First-principles data

At the r²SCAN + spin-orbit coupling level, hole carriers in BeCdS2 (P-4m2, tetragonal) shows a Seebeck coefficient (1e+18 cm⁻³ doping, 600 K) of 649 μV K⁻¹, a Seebeck coefficient (1e+19 cm⁻³ doping, 600 K) of 451 μV K⁻¹, a Seebeck coefficient (1e+20 cm⁻³ doping, 600 K) of 259 μV K⁻¹ and a Seebeck coefficient (1e+21 cm⁻³ doping, 600 K) of 104 μV K⁻¹.

According to r²SCAN with HSE06 band edges, an O vacancy in NbBi4O8Br (Pbcn, orthorhombic) (8d site (0.09, 0.43, 0.81), growth conditions most favorable to the defect) (remark: further charges may be stable; By its imaginary polar vibration the perfect crystal would distort at 0 K, and these numbers are for the undistorted form) has a defect formation enthalpy with the Fermi energy at midgap of -1.13 eV.

At the r²SCAN+rVV10 with HSE06 band edges level, R-3c Ga2O3(0001) on F-43m AlSb(111)B shows a valence band offset Ev(Ga2O3) − Ev(AlSb) of -3.74 eV and a conduction band offset Ec(Ga2O3) − Ec(AlSb) of -0.66 eV.

At the r2SCAN level, CuSbS (Pmn21, orthorhombic) shows a G of 23.3 GPa, a Young's modulus E of 63.6 GPa, a ν of 0.36, a mass density of 6.12 g/cm3, an inverse volume compressibility of 76.5 GPa and an A^U of 0.53.

At the r²SCAN+rVV10 level, CaNa5Br7 (Cmcm, orthorhombic) (remark: without LO-TO splitting) shows a highest phonon wavenumber at q = 0 (without LO–TO splitting) of 214 cm^-1.

According to r²SCAN + spin-orbit coupling, InAuO2 (R-3m, rhombohedral) (remark: The undoped crystal's own electrons and holes change the coefficient by 10 μV/K or more up to 10¹⁸ per cm³ at 300 K, up to 10²⁰ at 600 K and up to 10²⁰ at 900 K, and the second set's often at heavier doping and lower temperature too. Those values hang on the gap, and on giving electrons and holes the same relaxation time. r2SCAN usually makes a gap too narrow. HSE06 gives these bands a gap of 0.95 eV) has a Seebeck coefficient S of the undoped material at 300 K of 36 μV K⁻¹, a Seebeck coefficient S of the undoped material at 600 K of 22 μV K⁻¹ and a Seebeck coefficient S of the undoped material at 900 K of 12 μV K⁻¹.

According to r2SCAN, TaAcSr2N4 (Pmn21, orthorhombic) has a theoretical Eg^dir (with SOC) of 1.90 eV.

At the HSE06 level, ZnK2Rb2P2 (R-3m, rhombohedral) (+3.6% uniaxial strain parallel to [1-100]) shows a theoretical minimum direct band gap of 1.558 eV, an energy relative to the unstrained structure of 3.143 meV atom⁻¹ and an applied uniaxial stress (σ > 0 for tension) of 0.741 GPa.